Computed values

According to r2SCANh, MoN2Zn [P63mc] has a calculated band gap Eg of 0.56 eV.
At the r2SCAN+U level, MgV5O10 [P1] shows a spin splitting between the valence band edges of 2.46 eV and a spin splitting between the conduction band edges of 0.80 eV.
According to MS1, Pt7In [Fm-3m] has a ΔHf of -0.18 eV/atom.
At the DFT (r2SCAN) level, CaNb4O11 [P6322] (for T = 300 K) shows a cubic-to-harmonic force ratio in percent at classical thermal displacements of 13, a 4ph percentage of the scattering rate of heat-carrying modes of 17 and a percentage contribution of tunneling to thermal conductivity of 53.
According to PBE0, the Cu-Sn pair (Cu_Zn–Sn_Zn) in OZn has a pairing energy (energy cost of separating the pair) for (Cu_Zn-Sn_Zn)^•• from Cu_Zn^× + Sn_Zn^•• of 0.18 eV and a pairing energy (energy cost of separating the pair) for (Cu_Zn-Sn_Zn)^• from Cu_Zn^× + Sn_Zn^• of 0.72 eV.
According to r2SCAN with HSE06 band edges, the S vacancy in olivine-type GeMg2S4 (crystallographic site 8d, x/a = 0.17, y/b = 0.52, z/c = 0.25) (remark: further charges may be stable) has a zero-phonon energy for electron capture at a centre of charge +1 of 2.29 eV, a relaxation energy for electron capture in charge state +1 of 1.07 eV, a mean energy of the phonons coupled to electron capture by a center of charge +1 of 33 meV, a HR factor S, lower limit (e⁻ capture, charge state +1) of 32.4, a classical electron capture barrier for charge state +1 of 0.35 eV and a vertical emission energy for radiative electron capture by the +1 state of 1.22 eV.
At the hybrid DFT (HSE06) level, Ni4Pt [Imma] shows a calculated band gap Eg of 0.00 eV.
At the DFT (r2SCAN) level, NbTa5Ti2 [I4/mmm] shows a net spin moment of 0.00 μB per atom.
According to HISS, AgHfZnZr [P4mm] has a near-Fermi-level density of states (DOS, window half-width ≈ 0.2 eV) of 0.233 states/eV per atom and a Fermi-surface average of vF of 6.641 10⁵ m/s.
At the DFT (r2SCAN) level, Sr2PdSn2 [C2/m] shows a CIELAB lightness L* of 74, an a* value of -4, a CIELAB b* of 0.00 and a CIE 1976 a,b chroma of 4.
According to r2SCAN with HSE06 band edges, an Ag self-interstitial in AgPSr [P63/mmc] (remark: further charges may be stable) has a zero-phonon energy for electron capture at a centre of charge +1 of 0.59 eV, a relaxation energy for electron capture in charge state +1 of 0.56 eV, a mean energy of the phonons coupled to electron capture by a center of charge +1 of 5 meV, a HR factor S, lower limit (e⁻ capture, charge state +1) of 115.0 and a classical electron capture barrier for charge state +1 of 0.00 eV.
According to DFT (r2SCAN), CuSnZr [Pnma] has a net spin moment of 0.00 μB per atom.